DFT results

[PBEsol] Au2TiAl (P4/mmm): volume = 16.2 Å³/atom
[MACE-MPA-0+D3(BJ) (machine-learned potential)] Cu4Sb4Se3STe4 (Pm), -3% biaxial strain in the (001) plane: volume = 23.7 Å³/atom
[BLYP] La3Zn2Ga (P4/mmm), -1.5% biaxial strain in the (100) plane: volume = 28.0 Å³/atom
[PBEsol] Pt2Mg3Ag3 (R-3m), 1 + 1 superlattice: volume = 16.4 Å³/atom